Simulation summary

Compound; Symmetry; Case; Theory; Formation energy before relaxation [eV]; Δμ_tot [μB]
K3InP2; Ibam, orthorhombic; V(P)⁰ defect, P-rich; r²SCAN+rVV10; 2.67; 1